First-principles data

TASK predicts that ZrIrAlGa (Cmc2_1, no. 36) has a calculated band gap of 0.00 eV.

DFT (LDA) gives IrSb (P6_3/mmc, no. 194) (uniaxial [1-100] strain of +3.6%) a calculated band gap of 0.00 eV.

DFT-HSE06 predicts that YbCmO4 (R-3m, no. 166) has a calculated band gap of 0.00 eV.

DFT-HSE06 gives RbLi2VSe4 (I-42m, no. 121) a calculated band gap of 1.84 eV.

DFT-r2SCAN predicts that AlN (Pm-3n) has a calculated band gap of 3.01 eV. When AlN (phase not stated) is measured, the band gap is 6.0 eV (gate dielectric).

DFT-r2SCAN predicts that ZrCu3 (Fm-3m, no. 225) has a calculated band gap of 0.00 eV.

DFT-HSE06 predicts that K5PPo (P4/mmm, no. 123) has a calculated band gap of 0.79 eV.

DFT-r2SCAN gives Sr3EuRhO6 (R-3c, no. 167) a calculated band gap of 0.39 eV.

r2SCAN+D3(BJ) gives Ga5N2Sb3 (R3m) a calculated band gap of 0.00 eV.

DFT-HSE06 gives Sr3Fe2GaO9 (P-3m1, no. 164) a calculated band gap of 0.00 eV.

HSE06+D3 predicts that C26H26O2N10S14 (P-1, no. 2) has a calculated band gap of 0.33 eV.

DFT-HSE06 gives the (110) surface of NbW5Mo4 (P4/mmm) (8.9 Å film) a calculated band gap of 0.00 eV.

DFT-HSE06 gives digallium tetrabromide (Cm, no. 8) a calculated band gap of 3.76 eV.

DFT-HSE06 gives Sr3Er2UAs6 (C2/m) (remark: 4f levels left out) a calculated band gap of 1.33 eV.

DFT-HSE06 gives AcAuGe (P6_3/mmc, no. 194) a calculated band gap of 0.00 eV.

r2SCAN0 predicts that LaAlSiO (P6_3mc, no. 186) (at p = 7.5 GPa) has a calculated band gap of 1.79 eV.

r2SCAN+rVV10 gives C6H12N2O7Te (P-1, no. 2) a calculated band gap of 3.41 eV.

DFT-HSE06 gives inverse spinel nickel(II) aluminate (P4_122, no. 91) a calculated band gap of 5.56 eV. Experiment gives NiAl2O4 (spinel, Fd-3m) an optical gap of 3.34 eV (ceramic, 298 K, UV-Vis absorption).

DFT-HSE06 predicts that Tl2F3 (C2/m) has a calculated band gap of 2.33 eV.

PBEsol+DMFT predicts that MgTiZr2C (P4/mmm, no. 123) (fixed MgScZr2C cell) has a calculated band gap of 0.00 eV.

DFT-r2SCAN predicts that Ti2CrCo (Fm-3m) has a calculated band gap of 0.00 eV.

evGW0@r2SCAN gives BeZn2CdTe4 (P-42m, no. 111) a calculated band gap of 2.56 eV.

DFT-r2SCAN predicts that In2GeS4 (C2/m, no. 12) has a calculated band gap of 0.77 eV.

DFT-HSE06 gives AgSbS (Pnma) a calculated band gap of 0.76 eV.